DFT results

DFT-r2SCAN run on Eu₂AmMoO₆ in P1̄, 151Eu nuclear gamma resonance (NGR) spectrum finished: Eu isomer shift relative to EuF₃ = -8.4 mm/s